Calculated properties

TiOS (P2_13); r²SCAN+rVV10; cell volume 157.3 Å³; number of atoms in the cell 12
Al4HfBa (F-43m); MACE-MPA-0 (machine-learned potential); cell volume (Z = 4) 497.6 Å³; volume per atom 20.73 Å³
Al2Ga2P3Sb (P3m1); r2SCAN; cell volume 179.1 Å³; number of formula units Z 1; volume per atom 22.39 Å³
Na2RbAs (Fm-3m); HSE06; cell volume 425.7 Å³; number of formula units Z 4
Pb2IrCa (Cmcm); HSEsol; cell volume 373.7 Å³; number of formula units Z 4
Pt2Ru2Ti3HfSb4 (C2); SevenNet-l3i5 (machine-learned potential); cell volume 487.1 Å³; number of formula units Z 2
ZrTe2S (P21/m); HSE06+D3(BJ); cell volume (Z = 2) 190.1 Å³
CdBiSb (P3m1); PBEsol; cell volume (Z = 1) 85.70 Å³